{"compound": "HoNiSn", "space_group": "Pnma", "method": "r²SCAN", "elastic constant (C11) [GPa]": 160, "elastic constant (C12) [GPa]": 47.5, "elastic constant (C13) [GPa]": 65.8, "elastic constant (C22) [GPa]": 161, "elastic constant (C23) [GPa]": 102, "elastic constant (C33) [GPa]": 158}
{"compound": "GdRhZn", "space_group": "#62", "method": "r²SCAN", "elastic constant (C44) [GPa]": 47.0, "elastic constant (C55) [GPa]": 29.9, "elastic constant (C66) [GPa]": 30.2}
{"compound": "Sr2LaBiO6", "space_group": "#14", "method": "r²SCAN", "elastic constant (C46) [GPa]": 6.0}
{"compound": "Ca3Hf2TaN6", "space_group": "#12", "method": "r²SCAN", "elastic constant (C44) [GPa]": 159, "elastic constant (C55) [GPa]": 158, "elastic constant (C66) [GPa]": 136, "elastic constant (C15) [GPa]": 9.3, "elastic constant (C25) [GPa]": 2.1, "elastic constant (C35) [GPa]": 9.8}